We ran r²SCAN+U+rVV10 on Mg5MnCl12 (C2/m) and found that its cell volume V (Z = 2) is 800.3 Å³.

When monoclinic Au<sub>6</sub>AgHf (No. 12) is calculated with DFT-r2SCAN, the cell volume V (Z = 2) is 284.0 Å³ and the volume per atom is 17.75 Å³.

We ran DFT (LDA) on zinc-blende InSb (No. 216) and found that its cell volume V is 268.3 Å³ and its number of atoms in the cell is 8.

We ran DFT-r2SCAN on trigonal Zn<sub>2</sub>Ba<sub>2</sub>O<sub>2</sub>SeTe (No. 156) and found that its cell volume V (8 atoms) is 195.6 Å³.

We ran DFT-HSE06 on monoclinic Ag<sub>4</sub>YBa (No. 12) and found that its cell volume V is 317.0 Å³ and its number of formula units Z is 2.

We ran DFT-r2SCAN on orthorhombic Tl<sub>2</sub>SeS (No. 69) and found that its cell volume V is 900.5 Å³ and its number of formula units Z is 8.

When monoclinic GaBi<sub>3</sub>S<sub>3</sub>Te<sub>3</sub> (No. 6) is calculated with rev-vdW-DF2, the cell volume V (10 atoms) is 295.4 Å³.

When RbLiTa2O6 (R32) is calculated with PET-MAD-S 1.6 (machine-learned potential), the cell volume V (hexagonal axes) is 374.6 Å³ and the number of formula units Z is 3.